Task: estimate the r2SCAN result for In₄PtSc (#63).
Answer: V_zz(Sc) 4.59 ×10²¹ V/m², quadrupole asymmetry parameter for scandium 0.41, magnitude of the Sc quadrupole coupling constant 24.4 MHz and highest-frequency Sc NQR line 5.15 MHz

Task: estimate the r2SCAN+rVV10 result for KGe₂Cl₅ (#140).
Answer: V_zz(K) 0.092 ×10²¹ V/m², quadrupole asymmetry parameter for potassium 0.00, magnitude of the K quadrupole coupling constant 0.134 MHz, highest-frequency K NQR line 0.067 MHz, V_zz(Ge) 14.5 ×10²¹ V/m² and quadrupole asymmetry parameter for germanium 0.53

Q: What does r2SCAN+rVV10 give for LiKCsCl₃ (#63)?
A: The V_zz(Cs) is -1.17 ×10²¹ V/m², the quadrupole asymmetry parameter for cesium is 0.81, the magnitude of the Cs quadrupole coupling constant is 0.097 MHz, the highest-frequency Cs NQR line is 0.019 MHz, the V_zz(K) is -1.21 ×10²¹ V/m² and the quadrupole asymmetry parameter for potassium is 0.65.

Task: estimate the r2SCAN result for Bi₂Pd₇La (#139).
Answer: V_zz(La) -4.65 ×10²¹ V/m², quadrupole asymmetry parameter for lanthanum 0.00, magnitude of the La quadrupole coupling constant 23.2 MHz, highest-frequency La NQR line 4.96 MHz, V_zz(Bi) -16.6 ×10²¹ V/m² and quadrupole asymmetry parameter for bismuth 0.00

Task: estimate the r2SCAN result for YCoSn (C2/m).
Answer: V_zz(Y) -3.67 ×10²¹ V/m², quadrupole asymmetry parameter for yttrium 0.22, V_zz(Co) 4.34 ×10²¹ V/m², quadrupole asymmetry parameter for cobalt 0.77, magnitude of the Co quadrupole coupling constant 44.0 MHz and highest-frequency Co NQR line 8.84 MHz

Task: estimate the r2SCAN result for AlSm₂Ge₆ (#12).
Answer: V_zz(Al) -1.07 ×10²¹ V/m², quadrupole asymmetry parameter for aluminum 0.80, magnitude of the Al quadrupole coupling constant 3.80 MHz and highest-frequency Al NQR line 1.04 MHz

Q: What does r2SCAN+U give for PuCo₂CsBr₈ (#148)?
A: The V_zz(Cs) is 3.14 ×10²¹ V/m², the quadrupole asymmetry parameter for cesium is 0.00, the magnitude of the Cs quadrupole coupling constant is 0.261 MHz, the highest-frequency Cs NQR line is 0.056 MHz, the V_zz(Co) is 0.65 ×10²¹ V/m² and the quadrupole asymmetry parameter for cobalt is 0.00.

Q: What does r2SCAN give for In₅La₄Ba (#123)?
A: The V_zz(Ba) is -6.19 ×10²¹ V/m², the quadrupole asymmetry parameter for barium is 0.00, the magnitude of the Ba quadrupole coupling constant is 35.3 MHz and the highest-frequency Ba NQR line is 17.7 MHz.

Task: estimate the r2SCAN+rVV10 result for C₁₆H₁₂N₂O₅Pb (#15).
Answer: V_zz(N) -7.51 ×10²¹ V/m², quadrupole asymmetry parameter for nitrogen 0.13, magnitude of the N quadrupole coupling constant 3.71 MHz, highest-frequency N NQR line 2.90 MHz, V_zz(Pb) -11.3 ×10²¹ V/m² and quadrupole asymmetry parameter for lead 0.96

Task: estimate the r2SCAN result for PdNi₉V₂ (#123).
Answer: V_zz(V) -0.02 ×10²¹ V/m², V_zz(Pd) -3.07 ×10²¹ V/m², quadrupole asymmetry parameter for palladium 0.12, magnitude of the Pd quadrupole coupling constant 49.0 MHz and highest-frequency Pd NQR line 14.7 MHz

Task: estimate the r2SCAN result for Zn2Sn3O8 (P63mc).
Answer: V_zz(Sn) 10.0 ×10²¹ V/m² and quadrupole asymmetry parameter for tin 0.23

Task: estimate the r2SCAN result for RaSrP6 (Cm).
Answer: V_zz(Ra) -13.2 ×10²¹ V/m², quadrupole asymmetry parameter for radium 0.22, V_zz(Sr) -3.63 ×10²¹ V/m², quadrupole asymmetry parameter for strontium 0.72, magnitude of the Sr quadrupole coupling constant 26.8 MHz and highest-frequency Sr NQR line 4.27 MHz

Task: estimate the r2SCAN result for Ga₂ScCa (#123).
Answer: V_zz(Ca) -1.08 ×10²¹ V/m², quadrupole asymmetry parameter for calcium 0.00, magnitude of the Ca quadrupole coupling constant 1.07 MHz, highest-frequency Ca NQR line 0.229 MHz, V_zz(Sc) 2.41 ×10²¹ V/m² and quadrupole asymmetry parameter for scandium 0.00

Task: estimate the r2SCAN result for Al₇Ni₂Sr₃ (#166).
Answer: V_zz(Ni) 0.64 ×10²¹ V/m², quadrupole asymmetry parameter for nickel 0.00, magnitude of the Ni quadrupole coupling constant 2.49 MHz and highest-frequency Ni NQR line 1.25 MHz

Q: What does r2SCAN give for AlZnV₂ (#123)?
A: The V_zz(V) is 0.23 ×10²¹ V/m², the quadrupole asymmetry parameter for vanadium is 0.00, the magnitude of the V quadrupole coupling constant is 0.284 MHz, the highest-frequency V NQR line is 0.061 MHz, the V_zz(Zn) is -5.95 ×10²¹ V/m² and the quadrupole asymmetry parameter for zinc is 0.00.

Task: estimate the r2SCAN+rVV10 result for C₁₀H₁₂F₄I₂N₂O₂ (#14).
Answer: V_zz(O) 25.0 ×10²¹ V/m², quadrupole asymmetry parameter for oxygen 0.67, magnitude of the O quadrupole coupling constant 15.5 MHz, highest-frequency O NQR line 4.32 MHz, V_zz(N) 3.89 ×10²¹ V/m² and quadrupole asymmetry parameter for nitrogen 0.56

Q: What does r2SCAN give for Zr₂MgY (#99)?
A: The V_zz(Y) is -5.52 ×10²¹ V/m², the quadrupole asymmetry parameter for yttrium is 0.00, the V_zz(Mg) is -0.83 ×10²¹ V/m², the quadrupole asymmetry parameter for magnesium is 0.00, the magnitude of the Mg quadrupole coupling constant is 3.97 MHz and the highest-frequency Mg NQR line is 1.19 MHz.

Task: estimate the r2SCAN result for SrRh6Sn3Sb (P-6m2).
Answer: V_zz(Sr) -2.67 ×10²¹ V/m², quadrupole asymmetry parameter for strontium 0.00, magnitude of the Sr quadrupole coupling constant 19.7 MHz, highest-frequency Sr NQR line 3.28 MHz, V_zz(Sn) 12.6 ×10²¹ V/m² and quadrupole asymmetry parameter for tin 0.59

Task: estimate the r2SCAN+U result for InCu₂YBa₂O₇ (#123).
Answer: V_zz(Cu) -5.27 ×10²¹ V/m², quadrupole asymmetry parameter for copper 0.00, magnitude of the Cu quadrupole coupling constant 28.0 MHz, highest-frequency Cu NQR line 14.0 MHz, V_zz(In) -34.4 ×10²¹ V/m² and quadrupole asymmetry parameter for indium 0.00

Q: What does r2SCAN give for PtPd₂NaSi₂ (#44)?
A: The V_zz(Pd) is 3.50 ×10²¹ V/m², the quadrupole asymmetry parameter for palladium is 0.91 and the magnitude of the Pd quadrupole coupling constant is 55.8 MHz.

Q: What does r2SCAN+rVV10 give for InSbF₄ (#14)?
A: The V_zz(In) is -5.19 ×10²¹ V/m², the quadrupole asymmetry parameter for indium is 0.97, the magnitude of the In quadrupole coupling constant is 96.8 MHz, the highest-frequency In NQR line is 14.8 MHz, the V_zz(Sb) is -34.4 ×10²¹ V/m² and the quadrupole asymmetry parameter for antimony is 0.11.

Task: estimate the r2SCAN+rVV10 result for C4H12F10N2Th2 (P21/c).
Answer: V_zz(N) -2.53 ×10²¹ V/m², quadrupole asymmetry parameter for nitrogen 0.86, magnitude of the N quadrupole coupling constant 1.25 MHz, highest-frequency N NQR line 1.21 MHz, V_zz(Th) 16.0 ×10²¹ V/m² and quadrupole asymmetry parameter for thorium 0.51

Task: estimate the r2SCAN result for Sc3Mg3Pd2 (P-62m).
Answer: V_zz(Sc) 3.17 ×10²¹ V/m², quadrupole asymmetry parameter for scandium 0.55, magnitude of the Sc quadrupole coupling constant 16.8 MHz, highest-frequency Sc NQR line 3.50 MHz, V_zz(Mg) -1.55 ×10²¹ V/m² and quadrupole asymmetry parameter for magnesium 0.70

Task: estimate the r2SCAN result for InPtTeO₆ (#102).
Answer: V_zz(In) -6.39 ×10²¹ V/m², quadrupole asymmetry parameter for indium 0.67, magnitude of the In quadrupole coupling constant 119 MHz, highest-frequency In NQR line 19.1 MHz, V_zz(Te) -5.06 ×10²¹ V/m² and quadrupole asymmetry parameter for tellurium 0.35

Task: estimate the r2SCAN result for ScTi2Pt3 (P2/m).
Answer: V_zz(Sc) -1.50 ×10²¹ V/m², quadrupole asymmetry parameter for scandium 0.21, magnitude of the Sc quadrupole coupling constant 7.99 MHz and highest-frequency Sc NQR line 1.70 MHz

Task: estimate the r2SCAN result for Al₄PdIrNi₂ (#166).
Answer: V_zz(Ni) -0.02 ×10²¹ V/m², V_zz(Pd) 1.02 ×10²¹ V/m², quadrupole asymmetry parameter for palladium 0.00, magnitude of the Pd quadrupole coupling constant 16.3 MHz and highest-frequency Pd NQR line 4.88 MHz

Q: What does r2SCAN give for RhKCs₂H₆ (#225)?
A: The V_zz(Cs) is 0.00 ×10²¹ V/m², the V_zz(K) is 0.00 ×10²¹ V/m², the V_zz(Rh) is 0.00 ×10²¹ V/m², the V_zz(H) is 1.08 ×10²¹ V/m², the quadrupole asymmetry parameter for hydrogen is 0.00 and the magnitude of the H quadrupole coupling constant is 0.075 MHz.

Q: What does r2SCAN+rVV10 give for GdUH2I4 (P-6m2)?
A: The V_zz(Gd) is 6.07 ×10²¹ V/m², the quadrupole asymmetry parameter for gadolinium is 0.01, the magnitude of the Gd quadrupole coupling constant is 186 MHz and the highest-frequency Gd NQR line is 93.1 MHz.

Q: What does r2SCAN give for BaBiO₅N (#8)?
A: The V_zz(Ba) is 4.12 ×10²¹ V/m², the quadrupole asymmetry parameter for barium is 0.95, the magnitude of the Ba quadrupole coupling constant is 23.5 MHz, the highest-frequency Ba NQR line is 13.4 MHz, the V_zz(Bi) is -40.0 ×10²¹ V/m² and the quadrupole asymmetry parameter for bismuth is 0.40.

Task: estimate the r2SCAN result for Ce5N4F (C2/m).
Answer: V_zz(F) -0.19 ×10²¹ V/m² and quadrupole asymmetry parameter for fluorine 0.25

Q: What does r2SCAN give for Rh₂Zr₃Y₂ (#12)?
A: The V_zz(Y) is 6.51 ×10²¹ V/m², the quadrupole asymmetry parameter for yttrium is 0.37, the V_zz(Rh) is -12.2 ×10²¹ V/m² and the quadrupole asymmetry parameter for rhodium is 0.27.

Q: What does r2SCAN+rVV10 give for InLiKAs₂ (#12)?
A: The V_zz(K) is 2.13 ×10²¹ V/m², the quadrupole asymmetry parameter for potassium is 0.31, the magnitude of the K quadrupole coupling constant is 3.10 MHz, the highest-frequency K NQR line is 1.58 MHz, the V_zz(Li) is -0.119 ×10²¹ V/m² and the quadrupole asymmetry parameter for lithium is 0.54.